Computed values

Crystal & Symmetry & Method & Result \\
\hline
Ni₂Pb₂OF₆ & Fd3̄m & PBE+U & unit cell volume 1292 Å³; number of atoms in the cell 88 \\
GaZnYbH & P4/nmm & DFT-PBE & unit cell volume 124.7 Å³; number of atoms in the cell 8 \\
In₂AgLiTe₄ & I4̄ & DFT-PBEsol & unit cell volume 522.6 Å³; number of atoms in the cell 16; volume per atom 32.66 Å³ \\
CuBeAs & F-43m & DFT-r2SCAN & unit cell volume 170.6 Å³; number of atoms in the cell 12; volume per atom 14.22 Å³ \\
ZrGeO4 & Cmmm & SevenNet-0+D3(BJ) (machine-learned potential) & unit cell volume 135.9 Å³; number of atoms in the cell 12 \\
Th₄SbTe₃ & P4/mmm & r2SCAN+rVV10 & unit cell volume (Z = 1) 227.5 Å³ \\
ZnPd2AuO6 & Cmmm & DFT-r2SCAN & unit cell volume (Z = 2) 228.2 Å³ \\
CaTiN2 & I-42d & DFT-r2SCAN & unit cell volume (Z = 4) 229.8 Å³ \\
RuNi₂Na₃O₆ & Fddd & r2SCAN+U & unit cell volume 997.4 Å³; number of atoms in the cell 96 \\
ZnCd₄Se₅ & I4̄m2 & optB88-vdW & unit cell volume 565.3 Å³; number of atoms in the cell 20; volume per atom 28.27 Å³ \\
MgCu2HfTe4 & I-42m & DFT-r2SCAN & unit cell volume (Z = 2) 478.1 Å³ \\
WTiO₄ & C2/m & DFT-r2SCAN & unit cell volume 296.2 Å³; number of formula units Z 4 \\
Cd₄Sr₄SiGe₃ & I4mm & r2SCAN+SOC & unit cell volume 628.1 Å³; number of formula units Z 2 \\
19H-SiC & - & PET-OMat-S (machine-learned potential) & unit cell volume 398.6 Å³; number of atoms in the cell 38 \\
LaTlO₂ & R3̄m & DFT-r2SCAN & unit cell volume (hexagonal axes, Z = 3) 231.4 Å³ \\
Cu₅BO₃Se & Pnma & r2SCAN+rVV10 & unit cell volume 472.4 Å³; number of atoms in the cell 40; volume per atom 11.81 Å³ \\
Cs2In2(Te4O10)(TeO3)2 & P-1 & rev-vdW-DF2 & unit cell volume (26 atoms) 469.0 Å³; volume per atom 18.04 Å³ \\
ZnGeSiO₅ & P2/c & DFT-r2SCAN & unit cell volume (Z = 4) 477.4 Å³; volume per atom 14.92 Å³ \\
PbAg2GeO4 & I222 & DFT-r2SCAN & unit cell volume (16 atoms) 237.4 Å³; volume per atom 14.84 Å³ \\
Sn₃AgPt₂Th₂Tm & Amm2 & r2SCAN+rVV10 & unit cell volume (18 atoms) 416.5 Å³; volume per atom 23.14 Å³ \\
CuMg & Pm3̄m & DFT-r2SCAN & unit cell volume 30.36 Å³; number of formula units Z 1 \\
rutile-type SiO₂ & - & RPBE+D3 & unit cell volume 48.69 Å³; number of formula units Z 2 \\
full-Heusler AlTiMn₂ & - & DFT-r2SCAN & unit cell volume 214.4 Å³; number of atoms in the cell 16 \\
Ga₂AgCuSe₄ & C2 & PET-OMAD-S (machine-learned potential) & unit cell volume 365.9 Å³; number of atoms in the cell 16 \\